Computed values

crystal, symmetry, method, remark, result
Cu2SSe, P3m1, LDA, -, cell volume (12 atoms) 210.8 Å³
Cd₄SSeTe₂, #156, LDA, -, unit-cell volume 230.6 Å³; number of atoms in the cell 8
SrHgPBr, Pmm2, MACE-MPA-0+D3(BJ) (machine-learned potential), -, volume of the conventional unit cell (Z = 1) 122.1 Å³; volume per atom 30.54 Å³
SnSiO₄, #31, PBEsol, -, volume of the unit cell (12 atoms) 119.2 Å³
wolframite-type NiMoO₄, #13, HSE12s, not the ground state, conventional cell volume 125.9 Å³; number of atoms in the cell 12; volume per atom 10.49 Å³
Bi2Te2Se, Cm, GFN1-xTB (tight binding), -, unit-cell volume (20 atoms) 574.7 Å³
Sc₂ZrCo₃, #123, HSEsol, -, unit cell volume 95.47 Å³; number of atoms in the cell 6
Rb₂WS₄, #40, r2SCAN+rVV10, -, volume of the conventional unit cell (Z = 4) 901.9 Å³; volume per atom 32.21 Å³
Ag2InGaTe4, Fmm2, PET-OMAD-S (machine-learned potential), -, unit cell volume 1010 Å³; number of formula units Z 4
CsNbCl6, R-3m, HSE06, -, unit-cell volume (hexagonal axes) 822.7 Å³; number of formula units Z 3; volume per atom 34.28 Å³
AcPt₃, #221, r2SCAN, -, conventional cell volume (4 atoms) 79.48 Å³
FeBrCl, Cmc21, r2SCAN+U+rVV10, -, cell volume V 282.7 Å³; number of atoms in the cell 12
Na₂InAlTe₄, #121, HSE06, -, cell volume V 486.1 Å³; number of formula units Z 2; volume per atom 30.38 Å³
IrInO₄, #109, r2SCAN+D3(BJ)-ATM+SOC, -, unit cell volume 280.7 Å³; number of atoms in the cell 24
In2GaN3, P3m1, r2SCAN-L, -, unit cell volume 86.20 Å³; number of formula units Z 1; volume per atom 14.37 Å³
Al₃BN₂P₂, #156, HSE06, -, unit cell volume 104.4 Å³; number of formula units Z 1
MoP, P-6m2, PBEsol, -, unit cell volume 28.30 Å³; number of atoms in the cell 2; volume per atom 14.15 Å³
Sr₂CuF₈, #12, r2SCAN, -, volume of the conventional unit cell 325.1 Å³; number of atoms in the cell 22; volume per atom 14.78 Å³
Cd2Sb2O7, Fd-3m, optPBE-vdW, -, conventional cell volume (Z = 8) 1147 Å³
BaEu3O4, Pm-3m, PBE, -, cell volume V (Z = 1) 141.6 Å³
B33 HfPt, Cmcm, r2SCAN, -, unit cell volume (8 atoms) 149.3 Å³
zinc-blende BP, F-43m, PBE+D3(BJ), -, volume of the unit cell (Z = 4) 93.66 Å³
Ba5Nb3O12F, P63/m, r2SCAN+rVV10, -, volume of the unit cell (42 atoms) 786.2 Å³
Ba₂LaAg₅O₆, #12, MACE-MPA-0 (machine-learned potential), -, volume of the unit cell (28 atoms) 492.9 Å³